DFT results

compound; space group; functional; result
tetragonal In2Y2La; P4/mbm; r2SCAN meta-GGA; "E_hull 90 meV per atom; cohesive energy Ec 3.89 eV/atom; DOS at EF 0.86 per eV per atom; band value of the electronic specific heat coefficient 10.20 mJ/(mol K²); theoretical density 6.07 g/cm^3"
orthorhombic potassium zirconate (K2ZrO3); Pnma; r2SCAN meta-GGA; "vib. entropy (50 K) 15.6 J/(mol K); vib. entropy (100 K) 51.6 J/(mol K); vib. entropy (200 K) 114.6 J/(mol K); vib. entropy (298 K) 161.4 J/(mol K); vib. entropy (600 K) 256.2 J/(mol K); vib. entropy (1000 K) 330.0 J/(mol K)"
orthorhombic In4PdBa; Pmma; r2SCAN meta-GGA; "E_hull 45 meV per atom; cohesive energy Ec 3.16 eV/atom; DOS at EF 0.32 per eV per atom; band value of the electronic specific heat coefficient 4.50 mJ/(mol K²); theoretical density 7.32 g/cm^3"
orthorhombic AuPd2Ra2; Cmce; r²SCAN, harmonic; "ω_upper/ω_lower of the lowest phonon gap (r2SCAN, 1 if none) 1; zero-point energy (ZPE) calculated with r2SCAN 13.6 meV per atom; phonon entropy at 298 K calculated with r2SCAN 268.0 J/(mol K)"